DFT results

crystal  space group  method  result
Mg5ZnGeO8  Immm  PBEsol  unit cell volume (Z = 2) 298.4 Å³
MgSc4PtCu2  R-3m  r2SCAN  unit-cell volume (hexagonal axes) 444.6 Å³; number of formula units Z 3
Hf2ZrCN2  P-3m1  PBEsol  unit-cell volume (Z = 1) 70.77 Å³
Cs3LaBi2Se6  C2/m  r2SCAN+rVV10  cell volume V 822.2 Å³; number of atoms in the cell 24
FeO  P-1  r2SCAN  unit cell volume 77.04 Å³; number of formula units Z 4
AgCuGa2Te2S2  C2  LDA  cell volume 369.1 Å³; number of atoms in the cell 16
Hf2B  Cmcm  r2SCAN  unit cell volume (12 atoms) 193.8 Å³; volume per atom 16.15 Å³
TaW3S8  Pmm2  GFN1-xTB (tight binding)  conventional cell volume 202.1 Å³; number of atoms in the cell 12; volume per atom 16.84 Å³